r2SCAN, against HSE06's band edges run on tetragonal RbSr2Y2Ge2O8(AsO4) (space group I41/acd), Ga atom occupying a Ge lattice site (Ga_{Ge}) finished: acceptor level above the VBM = 1.84 eV, energy separation between the deepest defect level and the nearest band edge = 1.84 eV
r2SCAN+rVV10, against HSE06's band edges run on CsAlTe2 (space group I-42d), Be on Al's site finished: acceptor level above the VBM = 0.65 eV, energy separation between the deepest defect level and the nearest band edge = 0.65 eV
r2SCAN, against HSE06's band edges run on tetragonal CdZnSi2P4 (space group I-4), In atom occupying a Si lattice site (In_{Si}) finished: acceptor level above the VBM = 0.23 eV, energy separation between the deepest defect level and the nearest band edge = 0.23 eV, defect luminescence band maximum = 1.82 eV, classical carrier capture barrier ΔE_b = 9.53 eV
r2SCAN, against HSE06's band edges run on zinc-blende GeSi, Zn atom occupying a Si lattice site (Zn_{Si}) finished: acceptor level above the VBM = 0.23 eV, energy separation between the deepest defect level and the nearest band edge = 0.48 eV